Calculated properties

compound & symmetry & method & remark & highest optical phonon frequency at Γ [cm⁻¹] \\
\hline
AuBaIn$_{3}$ & I4mm & AM05 & without LO-TO splitting & 156 \\